Calculated properties

crystal; symmetry; theory; result
Mg2CdZn2S5; I-4m2; PBEsol; "unit cell volume 431.3 Å³; number of formula units Z 2"
Na3PaO4; I4/mmm; HSE06; "volume of the unit cell 218.6 Å³; number of atoms in the cell 16"
Dy4Co3Ga16; P4/mmm; r2SCAN; "unit cell volume 391.0 Å³; number of formula units Z 1"
In2Ga2PAs3; R3m; Hartree-Fock; "volume of the unit cell (hexagonal axes) 622.7 Å³; number of formula units Z 3; volume per atom 25.95 Å³"